DFT results

We ran r²SCAN on Ba4ScNb3O12 (Im-3m) and found that its hull distance is 12 meV/atom, its cohesive energy Ec is 6.54 eV/atom, its DOS at EF is 0.27 per eV per atom, its unenhanced Sommerfeld coefficient γ is 12.6 mJ/(mol K²) and its density is 6.37 g/cm³.